Simulation summary

- Co74Al5Si7B14 glass: r2SCAN (remark: a learned potential made the glass) harmonic lattice specific heat CV at 500 K 0.488 J/(g K), harmonic lattice specific heat CV at 600 K 0.496 J/(g K)